DFT results

We ran r2SCAN on hexagonal Sc$_{6}$As$_{5}$Se (P$\bar{6}$m2) and found that its cell volume V is 248.0 Å³ and its number of formula units Z is 1.

When monoclinic zirconium monogermanide (P2$_{1}$/m) is calculated with PET-OMAD-S (machine-learned potential), the cell volume V is 73.32 Å³ and the number of formula units Z is 2.

We ran PET-OMAD-S+D3(BJ) (machine-learned potential) on InS (P63/mmc) and found that its cell volume V (Z = 4) is 197.6 Å³ and its volume per atom is 24.70 Å³.

We ran PBEsol on orthorhombic CaMgAsI (Pmm2) and found that its cell volume V (Z = 1) is 143.0 Å³.

We ran EAM (force field) on 4H-silver (P6$_{3}$/mmc) and found that its cell volume V (4 atoms) is 68.21 Å³.

When orthorhombic yttrium platinum silicide Y$_{2}$Pt$_{3}$Si (Cmce) is calculated with r2SCAN, the cell volume V is 922.1 Å³ and the number of atoms in the cell is 48.

When hexagonal CdSb$_{2}$O$_{6}$ (P6$_{3}$/mcm) is calculated with PBEsol, the cell volume V (Z = 2) is 237.2 Å³ and the volume per atom is 13.18 Å³.

When ScRuGe (P-62m) is calculated with r2SCAN, the cell volume V is 145.0 Å³ and the number of formula units Z is 3.

When rhombohedral magnesium mercury oxide MgHgO$_{2}$ (R$\bar{3}$m) is calculated with r2SCAN, the cell volume V (hexagonal axes) is 160.0 Å³ and the number of formula units Z is 3.

We ran PET-MAD-S 1.6 (machine-learned potential) on cubic perovskite lanthanum aluminate and found that its cell volume V is 53.86 Å³ and its number of atoms in the cell is 5.

When cubic Li$_{3}$SO$_{4}$F (P$\bar{4}$3m) is calculated with HSE03+SOC, the cell volume V (Z = 1) is 91.58 Å³.

When rhombohedral Ti-Mo compound TiMo$_{4}$ (R$\bar{3}$m) is calculated with r2SCAN, the cell volume V (hexagonal axes, Z = 3) is 234.1 Å³.

When monoclinic Ga$_{2}$Al$_{2}$SiO$_{8}$ (C2/m) is calculated with r2SCAN+D3(BJ), the cell volume V (26 atoms) is 259.9 Å³ and the volume per atom is 9.998 Å³.

When β-potassium bismuth sulfide is calculated with MACE-MPA-0 (machine-learned potential), the cell volume V (hexagonal axes, 12 atoms) is 335.4 Å³.

When orthorhombic Ca-Zn-Al-Cd compound Ca$_{8}$Zn$_{6}$AlCd (Cmmm) is calculated with SevenNet-l3i5 (machine-learned potential), the cell volume V is 821.4 Å³ and the number of formula units Z is 2.

When L10 CrPt is calculated with HSE06, the cell volume V (2 atoms) is 29.80 Å³ and the volume per atom is 14.90 Å³.

When tetragonal Ti-Ir-Rh-Pb compound TiIrRhPb (I$\bar{4}$m2) is calculated with LDA, the cell volume V (Z = 2) is 125.0 Å³ and the volume per atom is 15.62 Å³.

When tetragonal lutetium sodium gallium sulfide LuNa$_{2}$GaS$_{4}$ (I$\bar{4}$) is calculated with PBEsol, the cell volume V (16 atoms) is 405.8 Å³.

We ran PET-OMat-S (machine-learned potential) on orthorhombic Sr-Cu-Sn compound SrCuSn$_{2}$ (Cmcm) and found that its cell volume V is 417.5 Å³, its number of formula units Z is 4 and its volume per atom is 26.09 Å³.

When TiPd austenite is calculated with LDA, the cell volume V is 29.82 Å³ and the number of formula units Z is 1.

We ran SevenNet-0 (machine-learned potential) on hexagonal tungsten dinitride (P$\bar{6}$m2) and found that its cell volume V is 29.14 Å³ and its number of atoms in the cell is 3.

We ran MACE-MPA-0 (machine-learned potential) on trigonal rubidium yttrium telluride RbYTe$_{2}$ (P$\bar{3}$m1) and found that its cell volume V is 154.1 Å³ and its number of atoms in the cell is 4.

When tetragonal Mn-Ni-Ga-Al compound Mn$_{2}$Ni$_{4}$GaAl (P4/mmm) is calculated with r2SCAN, the cell volume V is 96.00 Å³, the number of formula units Z is 1 and the volume per atom is 12.00 Å³.

We ran PBE on rock-salt CaSe (Fm-3m) and found that its cell volume V (8 atoms) is 212.0 Å³.

When Al3As2P (P3m1) is calculated with LDA, the cell volume V is 129.4 Å³, the number of formula units Z is 1 and the volume per atom is 21.57 Å³.

When TiV2O6 (P21/m) is calculated with r2SCAN, the cell volume V (18 atoms) is 177.1 Å³ and the volume per atom is 9.840 Å³.

We ran MEAM (force field) on hcp platinum (P6$_{3}$/mmc) and found that its cell volume V is 30.10 Å³, its number of atoms in the cell is 2 and its volume per atom is 15.05 Å³.

When spinel cadmium indium selenide is calculated with r2SCAN+rVV10, the cell volume V is 1476 Å³ and the number of formula units Z is 8.

We ran r2SCAN on monoclinic La-Au-Al compound La$_{2}$Au$_{7}$Al$_{3}$ (P2/m) and found that its cell volume V is 242.5 Å³ and its number of formula units Z is 1.

When rhombohedral B$_{7}$N$_{2}$P$_{4}$As (R3m) is calculated with HSE06, the cell volume V (hexagonal axes) is 430.7 Å³, the number of formula units Z is 3 and the volume per atom is 10.25 Å³.

When tetragonal titanium gallium carbide Ti$_{6}$Ga$_{2}$C (P4/mmm) is calculated with optPBE-vdW, the cell volume V (9 atoms) is 138.0 Å³ and the volume per atom is 15.33 Å³.

We ran PET-OMat-S (machine-learned potential) on hexagonal Ca-Ti-Co compound CaTiCo$_{10}$ (P6/mmm) and found that its cell volume V (12 atoms) is 157.4 Å³.